Simulation summary

Calculations on tetragonal Bi2MgY (P4/nmm) with r2SCAN+rVV10 yield a shortest Mg–Bi bond length of 3.02 Å, a shortest Bi–Bi distance of 3.18 Å and a shortest Y–Bi bond length of 3.28 Å.
Calculations on trigonal CoIrO6Zn (P-31c) with r2SCAN+U yield a net magnetization of 0.00 μB per atom.
With DFT-HSE06, we obtain for rhombohedral In3Mg2 (R-3m) a lowest Γ-point phonon frequency excluding acoustic modes (imaginary reported as negative) of 28.11 cm^-1.
When UI2Br2 (phase not stated) is measured, the formation enthalpy is -660.4 kJ/mol (single crystal, 298 K). Calculations on UI2Br2 (C2/c) with r2SCAN+rVV10 yield an E_hull of 30 meV per atom, an energy of cohesion of 3.68 eV/atom, a mass per unit volume of 5.36 g/cc and a DFT+SOC formation energy of -1.299 eV/atom.
Calculations on rhombohedral Al3GaHf2 (R-3m) with DFT-r2SCAN yield a PDOS(E_F) of hafnium 5d orbitals per eV per atom of Hf of 0.56, a PDOS(E_F) of gallium 4s orbitals per eV per atom of Ga of 0.010, a PDOS(E_F) of gallium 4p orbitals per eV per atom of Ga of 0.039 and a PDOS(E_F) of aluminum 3p orbitals per eV per atom of Al of 0.027.
With DFT-r2SCAN, we obtain for glassy P24Ta15Ti46Zr15 (remark: a learned potential made the glass; not converged) a thermopower at 300 K of 0.7 μV K⁻¹.
Calculations on a Zr self-interstitial in tetragonal BaO3Zr (I4/mcm) with DD-RSH-CAM (remark: further charges may be stable) yield a transition level (4+/3+) above E_v of 4.08 eV, a transition level (4+/3+) below E_c of 1.74 eV, a triple donor level (3+/2+) above E_v of 4.71 eV, a triple donor level (3+/2+) below E_c of 1.11 eV, a transition level (2+/0) above E_v of 4.91 eV and a transition level (2+/0) below E_c of 0.92 eV.
Calculations on tetragonal PSnW2 (P4mm) with DFT (LDA) yield a lowest Γ-point phonon frequency excluding acoustic modes (imaginary reported as negative) of 116.8 cm^-1.